Calculated properties

With rev-vdW-DF2, we obtain for Ge4STe3 in Pm a volume of the conventional unit cell of 211.5 Å³ and a number of atoms in the cell of 8.